With r2SCAN, we obtain for orthorhombic In8GaSn2 intermetallic in Immm an In 5s partial density of states at the Fermi level per eV per In atom of 0.13, an In 5p partial density of states at the Fermi level per eV per In atom of 0.27, a Ga 4s partial density of states at the Fermi level per eV per Ga atom of 0.093, a Ga 4p partial density of states at the Fermi level per eV per Ga atom of 0.31, a Sn 5s partial density of states at the Fermi level per eV per Sn atom of 0.097 and a Sn 5p partial density of states at the Fermi level per eV per Sn atom of 0.34.
Calculations on tetragonal Ta4Ir5 intermetallic in I4/mmm with r2SCAN yield an average volume per atom of 15.8 A^3/atom.
Calculations on cubic SrGe2S5 in Fd-3m with HSE06 yield an optical dielectric constant of 4.69, a RI of 2.17, a Δn of 0.000, an electronic zero-frequency reflectivity R(0) of 0.136 and an α_e of 26.0 Å³ per formula unit.
With PBEsol+D3(BJ), we obtain for orthorhombic SrCaHgF6 (strontium calcium mercury fluoride) in Imm2 (remark: doubtful: it includes the strain energy of another functional's geometry) an E_form of -3.14 eV/atom.
With r2SCAN+rVV10, we obtain for orthorhombic SrHBr3 in Pna2_1 an avg. Bader charge (Sr) of 1.61 e, an avg. Bader charge (H) of 0.25 e and an avg. Bader charge (Br) of -0.62 e.
With r2SCAN+rVV10, we obtain for the (10-1) facet of monoclinic La4GeAsSe2 in P2/m (top layer La2GeSe, then La2AsSe) a workfunction of 3.01 eV.
Calculations on tetragonal VBO4 in I-4 with r2SCAN yield a shear modulus G of 25 GPa and a Young's modulus E of 52 GPa.
Calculations on orthorhombic W2RuNi intermetallic in Pmm2 (+2% [001] uniaxial strain) with PET-OMat-S (machine-learned potential) yield an energy difference ΔE with respect to the unstrained lattice of 4.749 meV atom⁻¹ and a σ_uniaxial (tensile > 0) of 5.312 GPa.